Simulation summary

With GGA-PBE, we obtain for HfZrNbN3 [Imm2, No. 44] a unit cell volume of 138.9 Å³ and a number of atoms in the cell of 12.